Calculated properties

Sc3TiTa4C8 [C2/m, no. 12] was studied in r2SCAN, where its formation energy equals -0.85 eV per atom.
Within r2SCAN, Cs3C14 [C2/m, no. 12] is found to have a formation energy of -0.02 eV per atom.
La3Al2Sn2 [Immm] was studied in WC (remark: doubtful: it includes the strain energy of another functional's geometry), where its formation energy equals -0.65 eV per atom.
Within r2SCAN, Zn2Pb2AsP2Sb [C2] is found to have a formation energy of -0.06 eV per atom.
Within r2SCAN, La2MgPt3Zn4 [P-4m2, no. 115] is found to have a formation energy of -0.78 eV per atom.
Within vdW-DF-cx, Tl2Hg3S4 [C2/c, no. 15] is found to have a formation energy of -0.23 eV per atom.
VRhIrZn [F-43m, no. 216] was studied in r2SCAN, where its formation energy equals -0.46 eV per atom.
AgAu3Sn [C2/c, no. 15] was studied in r2SCAN, where its formation energy equals -0.03 eV per atom.
Within r²SCAN+rVV10, Sr2I3Br [C2/m, no. 12] is found to have a formation energy of -2.05 eV per atom.
Cs2NaLi2I5 [C2/m, no. 12] was studied in r²SCAN+rVV10, where its formation energy equals -1.57 eV per atom.
BaCu2SiTe2Se2 [P3121, no. 152] was studied in r²SCAN+rVV10, where its formation energy equals -0.73 eV per atom.
Within PET-OMAD-S (machine-learned potential), Zr4PN3 [Pm-3m, no. 221] is found to have a formation energy of -1.55 eV per atom.
Within revTPSS, VMoO5 [P4/n, no. 85] is found to have a formation energy of -2.05 eV per atom.
Within r²SCAN+rVV10, TbInZrS5 [C2/m, no. 12] is found to have a formation energy of -1.62 eV per atom.
Co4Ni3 [I4/mmm, no. 139] was studied in r2SCAN (remark: doubtful: it includes the strain energy of another functional's geometry), where its formation energy equals -0.01 eV per atom.
Within SCAN+rVV10, TlMgSbBr6 [P-31c, no. 163] is found to have a formation energy of -1.22 eV per atom.